Simulation summary

Within r2SCAN+U, potassium ferrate (K2FeO4) (Pnma, orthorhombic) is found to have a mean Bader effective charge Q_B of K of 0.88 e, a mean Bader effective charge Q_B of Fe of 1.85 e and a mean Bader effective charge Q_B of O of -0.90 e.
Within r2SCAN+rVV10, ordered CdBr0.5Cl1.5 (Pm, monoclinic) is found to have an electron effective mass of 0.36 m_0.
ZnAu6Pd5 (Immm, orthorhombic) was studied in DFT (r2SCAN), where its interband imaginary permittivity ε″ at 3 eV equals 11 and its interband imaginary permittivity ε″ at 5 eV equals 5.1.
Within DFT (r2SCAN), Ag2LiCl4 (Imma, orthorhombic) is found to have a V_zz at the Li nucleus of -0.071 ×10²¹ V/m², an EFG asymmetry (Li) of 0.14, an absolute value of the nuclear quadrupole coupling constant of lithium of 0.068 MHz and a highest pure quadrupole resonance frequency of lithium of 0.034 MHz.
Al4La10Ge11 (C2/m, monoclinic) was studied in DFT (r2SCAN), where its distance between nearest germanium atoms equals 2.63 Å, its Al–Ge nearest-neighbor distance equals 2.72 Å and its La–Ge nearest-neighbor distance equals 3.13 Å.
ZnReNb2 (P4/mmm, tetragonal) was studied in HSEsol, where its calculated band gap equals 0.0 eV.
non-crystalline As32Ge32Te36 was studied in r2SCAN+rVV10 (remark: a learned potential made the glass), where its gravimetric density equals 5.275 g cm⁻³, its Young's modulus equals 30.880 GPa, its mean coordination number (MCN) equals 2.987, its mean bond distance equals 2.586 Å and its formation energy equals 0.082 eV per atom.
ordered Sn0.5Ge0.5 (P3m1, trigonal) (+1.5% (11-20) biaxial strain) was studied in DFT (r2SCAN), where its calculated band gap equals 0.0 eV.
hexagonal FeSn (10-10)/TiO2 (101) (P4_2/mnm) was studied in r2SCAN+rVV10, where its minimum atom–atom distance between film and substrate equals 1.96 Å and its interfacial dipole energy equals -0.19 eV.
NaSbOCl4 (C2/m, monoclinic) was studied in DFT (LDA), where its lowest zone-centre optic mode frequency (negative when imaginary) equals -131.2 cm^-1.
Within DFT (r2SCAN), Ba2LiB5O10 (P2_1/m, monoclinic) is found to have an effective mass of electrons at an angle of 6° to the crystallographic a axis of 0.59 m_0, an electron effective mass at 6° from the normal to the ab plane of 0.99 m_0 and an effective mass of electrons along the crystallographic b axis of 1.1 m_0.
Within DFT (r2SCAN), NaC3O3N3H3Cl (P6_3/mmc, hexagonal) is found to have an electron effective mass m_n* (density of states) of 3.9 m_0, an electron effective density of states (Nc) at room temperature of 1.9e+20 cm^-3, a spacing of the two lowest CBs of 0.17 eV, a hole effective mass m_p* of 3.1 m_0, a valence band DOS mass of 9.2 m_0 and a N_V (300 K) of 7e+20 cm^-3.
Zr2NbS3Te3 (Cm, monoclinic) was studied in vdW-DF3-opt1, where its atomic volume equals 25 A^3/atom.
PdRhTi2 (I4/mmm, tetragonal) was studied in DFT (r2SCAN), where its ρλ figure of merit along the worst transport axis equals 15.1 ×10⁻¹⁶ Ω m².
Within DFT (r2SCAN), Cr3AlMn2Se8 (R-3m, rhombohedral) is found to have a Mn–Se nearest-neighbor distance of 2.51 Å, an Al–Se nearest-neighbor distance of 2.55 Å and a Cr–Se nearest-neighbor distance of 2.56 Å.
Within DFT-PBEsol, NaInSe2 (P-3m1) (-2% biaxial strain in the (0001) plane) (remark: doubtful) is found to have an ε_s of 16.
Ni2Sm3B2N3 (I4/mmm, tetragonal) was studied in DFT (r2SCAN), where its volumetric mass density equals 8.20 g cm⁻³, its formation energy ΔE_cp relative to the most competing phases equals -5 meV/atom and its Fermi-level density of states equals 0.30 per eV per atom.
Co2Ba2Ge2C (P-1, triclinic) was studied in DFT (r2SCAN), where its elastic tensor component C44 equals 27.8 GPa, its elastic tensor component C55 equals 20.6 GPa, its elastic tensor component C66 equals 28.5 GPa, its elastic tensor component C14 equals -4.4 GPa, its elastic tensor component C15 equals -3.9 GPa and its elastic tensor component C16 equals -13.3 GPa.
Within r2SCAN+rVV10 with HSE06 band edges, the tetragonal Ba2OTe (001)/cubic CaF2 (110) heterointerface is found to have a valence band offset ΔE_v (positive if lower in CaF2) of 4.95 eV and a conduction band offset ΔE_c (positive if lower in CaF2) of -2.13 eV.
Within RPA@r2SCAN, ZrNbGa4 (P6/mmm) is found to have a formation energy from the elements of -0.3 eV per atom.
Within hybrid DFT (HSE06), PbSnSe4O12 (P-1, triclinic) (remark: doubtful: it includes the strain energy of another functional's geometry) is found to have a mixing enthalpy with respect to P21/c SnSe2O6 and P21/c PbSe2O6 of -2.052 meV/atom.
Within r2SCAN+U+rVV10, BaAgCu2Cl6 (P-1) is found to have an average Bader volume per Ag atom of 17.8 Å³, an average Bader volume per Ba atom of 27.7 Å³, an average Bader volume per Cu atom of 17.1 Å³ and an average Bader volume per Cl atom of 30.7 Å³.
brannerite-type zinc metavanadate was studied in DFT (r2SCAN), where its ratio of bulk to shear moduli (K/G) equals 1.62, its P-wave velocity V_P equals 5.02 km s⁻¹, its transverse sound velocity equals 2.92 km s⁻¹, its average sound velocity equals 3.24 km s⁻¹, its θ_D equals 432 K and its glass limit of κ_lat equals 1.2 W/m·K.
chlorine at an interfacial interstitial position in the TiSi(010)/Si(110) contact (1.59×10¹⁴ atoms/cm²) was studied in DFT (r2SCAN) (remark: another sort of site lies lower; a lone dopant may differ; an idealized interface; this method failed its lab check), where its n-type Schottky barrier Φ_Bn equals 0.40 eV and its Φ_Bp equals 0.38 eV.